compound; symmetry; system; theory; remark; result
PdIr2F9; P-1; -; r2SCAN; -; "ρ 7.22 g/cm3; signed distance to the hull of all other phases (positive above) 5 meV/atom; atomization energy per atom 3.75 eV atom⁻¹"
C4H4CaO6 (anhydrous calcium tartrate); C2/c; O vacancy, 8f site at (0.1, 0.46, 0.8), in equilibrium with the host's decomposition products; r²SCAN+rVV10 with HSE06 band edges; -; "E_form at the VBM (q = +2) -1.85 eV; E_form at the VBM (q = 0) 0.38 eV"
Ag3In(AsO4)2; C2/m; -; r2SCAN; "has imaginary modes; without LO-TO splitting"; maximum zone-center phonon frequency (no LO-TO splitting) 841 1/cm
Hf3PdPt2In2Al; Amm2; -; r2SCAN; -; enthalpy of formation -0.87 eV atom⁻¹
anatase (titanium(IV) oxide); -; Mn in an interstitial position, growth conditions giving the lowest defect formation energy; r²SCAN with HSE06 band edges; further charges may be stable; formation energy with the Fermi level at midgap -3.69 eV
MgSb2Te4; R-3m; -; r²SCAN's bands fitted to HSE06's (with spin-orbit coupling); -; electronic band gap used (HSE06 hybrid functional, spin-orbit effects included) 0.24 eV
Ba2BiMgO6; Fm-3m; -; r2SCAN; -; "per-atom electron population of the occupied Ba(5p) states 5.9; Ba 5p-band center vs. EF (occupied states) -10.28 eV; per-atom electron population of the occupied Bi(6s) states 0.9; Bi 6s-band center vs. EF (occupied states) -8.37 eV; per-atom electron population of the occupied Bi(6p) states 1.1; Bi 6p-band center vs. EF (occupied states) -3.74 eV"
MgInGaO4; Imma; -; r2SCAN; -; "per-atom electron population of the occupied In(5s) states 0.5; barycentre of the filled part of the In 5s band referenced to the valence band edge Ev -4.78 eV; per-atom electron population of the occupied In(5p) states 0.7; barycentre of the filled part of the In 5p band referenced to the valence band edge Ev -3.13 eV; per-atom electron population of the occupied Ga(4s) states 0.5; barycentre of the filled part of the Ga 4s band referenced to the valence band edge Ev -5.37 eV"
C6H4BCl3N2Se; C2/m; at 6 GPa; HISS; -; calculated band gap 1.94 eV
barium calcium bismuth sulfide (Ba2Ca2Bi2S); I4/mmm; -; r²SCAN+rVV10; -; bulk modulus B0 36 GPa
NiSiSe; -; (100) film, about 8 Å thick, with Te for the outermost Se; MGGAC; -; VBM depth below vacuum 4.84 eV
Sc3Zr2Fe2 intermetallic; C2/m; -; r2SCAN; -; "Vzz at the Zr nucleus -4.07 ×10²¹ V/m²; EFG asymmetry parameter η at the Zr site 0.05; modulus of the zirconium nuclear quadrupole coupling e²Qq/h 17.3 MHz; highest-frequency Zr NQR line 5.19 MHz; Vzz at the Fe nucleus -2.13 ×10²¹ V/m²; EFG asymmetry parameter η at the Fe site 0.25"